DFT results

1. In3Ag2Co2Sb3 (space group P3m1), at 8 GPa: AM05 average volume per atom 19 Å3/atom